First-principles data

When Tl<sub>7</sub>CaCd<sub>12</sub>Te<sub>8</sub>F<sub>17</sub> (space group Imm2) is calculated with r2SCAN+rVV10, the magnetic moment per atom is 0.00 μB per atom. We ran r2SCAN on the Ni-Pd-Cu compound Ni<sub>2</sub>PdCu<sub>5</sub> (space group C2/m) and found that its magnetic moment per atom is 0.00 μB per atom. When monazite europium phosphate is calculated with vdW-DF-cx, the magnetic moment per atom is 1.00 μB per atom. We ran r2SCAN+rVV10 on BaW2P2Se2 (space group Pmm2) and found that its magnetic moment per atom is 0.00 μB per atom.